First-principles data

Q: What does SOGGA give for In₄P₃Sb (Amm2)?
A: The Hill shear modulus is 27.26 GPa, the modulus of elasticity (Hill average) is 71.05 GPa, the Poisson's ratio (Voigt–Reuss–Hill average) is 0.303, the empirical Vickers hardness estimate is 4.116 GPa, the polycrystalline longitudinal elastic wave velocity vl is 4.338 km s⁻¹ and the polycrystalline transverse sound velocity is 2.305 km s⁻¹.

Q: What does PET-OMat-S (machine-learned potential) give for Cd₄Hg₂SeTe₅ (Cm)?
A: The Hill shear modulus is 13.15 GPa, the modulus of elasticity (Hill average) is 35.05 GPa, the Poisson's ratio (Voigt–Reuss–Hill average) is 0.333, the polycrystalline longitudinal elastic wave velocity vl is 2.926 km s⁻¹, the polycrystalline transverse sound velocity is 1.466 km s⁻¹ and the elastic-constant Debye temperature TD is 149.0 K.

Task: estimate the MACE-MPA-0 (machine-learned potential) result for PtIn₄Ga (P4/mmm).
Answer: Hill shear modulus 19.05 GPa, modulus of elasticity (Hill average) 50.92 GPa, elastic constant C11 76.88 GPa, elastic constant C12 41.31 GPa, elastic constant C13 38.21 GPa and elastic constant C33 78.48 GPa

Task: estimate the MEAM (force field) result for MnFe₆Ni (Pmm2).
Answer: Hill shear modulus 72.58 GPa, modulus of elasticity (Hill average) 190.4 GPa, Poisson's ratio (Voigt–Reuss–Hill average) 0.311, polycrystalline longitudinal elastic wave velocity vl 5.787 km s⁻¹, polycrystalline transverse sound velocity 3.028 km s⁻¹ and elastic-constant Debye temperature TD 443.4 K

Task: estimate the MACE-MPA-0 (machine-learned potential) result for VNi₇ (Fm3̄m).
Answer: Hill shear modulus 98.27 GPa, modulus of elasticity (Hill average) 256.1 GPa, elastic constant C11 299.1 GPa, elastic constant C12 175.9 GPa, elastic constant C44 134.4 GPa and Poisson's ratio (Voigt–Reuss–Hill average) 0.303

Task: estimate the MACE-MPA-0 (machine-learned potential) result for Ta₅Co (Cmmm).
Answer: Hill shear modulus 54.80 GPa, modulus of elasticity (Hill average) 150.1 GPa, Poisson's ratio (Voigt–Reuss–Hill average) 0.369, polycrystalline longitudinal elastic wave velocity vl 4.087 km s⁻¹, polycrystalline transverse sound velocity 1.861 km s⁻¹ and elastic-constant Debye temperature TD 243.6 K

Task: estimate the PBEsol result for CsKPdI3Cl (Pm).
Answer: Hill shear modulus 5.11 GPa, modulus of elasticity (Hill average) 13.05 GPa, highest Γ-point phonon frequency of the simulation cell 278.0 1/cm, excess enthalpy over a mechanical mixture of Pmmm CsKPdCl₄ and Pmmm CsKPdI₄ 2.913 meV/atom, Poisson's ratio (Voigt–Reuss–Hill average) 0.276 and polycrystalline longitudinal elastic wave velocity vl 2.023 km s⁻¹

Task: estimate the SevenNet-l3i5 (machine-learned potential) result for ScNiRhSi2 (I-4m2).
Answer: Hill shear modulus 46.44 GPa, modulus of elasticity (Hill average) 126.6 GPa, elastic constant C11 196.4 GPa, elastic constant C12 121.2 GPa, elastic constant C13 128.8 GPa and elastic constant C33 243.9 GPa

Q: What does MACE-MPA-0 (machine-learned potential) give for La₂AgC (R3̄m)?
A: The Hill shear modulus is 16.91 GPa, the modulus of elasticity (Hill average) is 44.63 GPa, the elastic constant C11 is 67.78 GPa, the elastic constant C12 is 33.73 GPa, the elastic constant C13 is 29.68 GPa and the elastic constant C33 is 53.32 GPa.

Task: estimate the PET-OMat-S+D3(BJ) (machine-learned potential) result for AuSeCl (P1̄).
Answer: Hill shear modulus 8.69 GPa, modulus of elasticity (Hill average) 22.92 GPa and Poisson's ratio (Voigt–Reuss–Hill average) 0.320

Q: What does SevenNet-l3i5 (machine-learned potential) give for HfIrNiSi₂ (Cccm)?
A: The Hill shear modulus is 52.83 GPa, the modulus of elasticity (Hill average) is 145.5 GPa, the Poisson's ratio (Voigt–Reuss–Hill average) is 0.378, the polycrystalline longitudinal elastic wave velocity vl is 4.948 km s⁻¹, the polycrystalline transverse sound velocity is 2.195 km s⁻¹ and the elastic-constant Debye temperature TD is 301.0 K.

Q: What does PET-MAD-S 1.6 (machine-learned potential) give for PbCdSTe (Cm)?
A: The Hill shear modulus is 18.10 GPa, the modulus of elasticity (Hill average) is 48.67 GPa, the Poisson's ratio (Voigt–Reuss–Hill average) is 0.344, the polycrystalline longitudinal elastic wave velocity vl is 3.226 km s⁻¹, the polycrystalline transverse sound velocity is 1.573 km s⁻¹ and the elastic-constant Debye temperature TD is 174.9 K.

Task: estimate the MACE-MPA-0 (machine-learned potential) result for BaSrCa₂As₂O (I4mm).
Answer: Hill shear modulus 29.68 GPa, modulus of elasticity (Hill average) 72.60 GPa, elastic constant C11 92.27 GPa, elastic constant C12 31.95 GPa, elastic constant C13 19.96 GPa and elastic constant C33 70.89 GPa

Q: What does PBEsol give for BaCaN₁₂ (Pm)?
A: The Hill shear modulus is 10.99 GPa, the modulus of elasticity (Hill average) is 30.10 GPa, the highest Γ-point phonon frequency of the simulation cell is 2211 1/cm, the Poisson's ratio (Voigt–Reuss–Hill average) is 0.369, the polycrystalline longitudinal elastic wave velocity vl is 4.304 km s⁻¹ and the polycrystalline transverse sound velocity is 1.959 km s⁻¹.

Task: estimate the PBEsol result for RbKZnS (F4̄3m).
Answer: Hill shear modulus 9.72 GPa, modulus of elasticity (Hill average) 25.00 GPa, elastic constant C11 28.80 GPa, elastic constant C12 14.80 GPa and elastic constant C44 12.11 GPa

Task: estimate the PET-OMAD-S (machine-learned potential) result for CdBe₂S₂Se (R3m).
Answer: Hill shear modulus 31.37 GPa, modulus of elasticity (Hill average) 81.76 GPa, elastic constant C11 100.1 GPa, elastic constant C12 43.78 GPa, elastic constant C13 44.33 GPa and elastic constant C33 176.6 GPa